Compound & Symmetry & Theory & Result \\
\hline
RbFeTi$_3$O$_8$ & Cm & r²SCAN+U & unit cell volume 310.7 Å³; number of atoms in the cell 26; volume per atom 11.95 Å³ \\
anatase TiO2 & I41/amd & DFT-LDA & unit cell volume 132.1 Å³; number of atoms in the cell 12 \\
TiFeRuIr & F-43m & DFT (r2SCAN) & unit cell volume 224.0 Å³; number of formula units Z 4 \\
PbHgSe2 & P3m1 & PET-MAD-S 1.6 (machine-learned potential) & unit cell volume 138.5 Å³; number of formula units Z 1; volume per atom 34.62 Å³ \\
HfPo & F-43m & PET-MAD-S 1.6 (machine-learned potential) & unit cell volume (Z = 4) 290.7 Å³ \\
As$_2$Se$_3$ & P-3m1 & vdW-DF3-opt2 & unit cell volume (5 atoms) 117.9 Å³; volume per atom 23.58 Å³ \\
TaAs & F-43m & DFT (PBEsol) & unit cell volume (Z = 4) 189.1 Å³ \\
rhombohedral LaFeO$_3$ & - & hybrid DFT (HSE06) & unit cell volume (hexagonal axes) 364.9 Å³; number of formula units Z 6 \\